When I4/m Ti4O5(100) on Fm-3m PbSe(100) is calculated with r²SCAN+rVV10 (remark: this method failed a lab check: work of separation), the work of separation is 1.33 J/m2.
When Pt3Te2 [#155] is calculated with r2SCAN, the elongation ratio of the Wulff shape is 1, the degree of flatness of the equilibrium particle shape is 1.01, the largest {hkl} Wulff area fraction is 54 %, the weighted surface energy γ̄ (Wulff shape) is 0.668 J/m2, the formation energy at a particle size of 5 nm is -0.148 eV/atom and the particle sphericity from the Wulff construction is 0.92.
We ran r2SCAN on HoCuS2 [#62] and found that its effective LO phonon energy ħω_LO is 33 meV.
When conduction electrons in SrHfO3 [#62] is calculated with r²SCAN with spin–orbit coupling, the maximum S²σ/τ at 300 K is 7.8 ×10¹⁰ W/(m K² s), the maximum S²σ/τ at 600 K is 29 ×10¹⁰ W/(m K² s) and the maximum S²σ/τ at 900 K is 57 ×10¹⁰ W/(m K² s).
When Hf2Ge [#140] is calculated with r2SCAN, the Hf root mean square displacement (1D RMSD) at 0 K is 0.029 angstrom and the Ge root mean square displacement (1D RMSD) at 0 K is 0.036 angstrom.
When Cs2Th(SH)2S2 [#2] is calculated with r²SCAN+rVV10, the distance to the convex hull is 32 meV/atom, the crystal binding energy relative to isolated atoms is 4.16 eV/atom, the volumetric mass density is 4.13 g/cm3 and the ΔHf (incl. SOC) is -1.393 eV/atom.
When RaPb4S5 [#71] is calculated with r²SCAN+rVV10, the energy separation between the two highest valence bands is 0.45 eV.
We ran r2SCAN on Ca2Ni3Al9 [#63] and found that its avg. Bader vol. (Ca) is 12.7 Å3, its avg. Bader vol. (Ni) is 26.6 Å3 and its avg. Bader vol. (Al) is 12.9 Å3.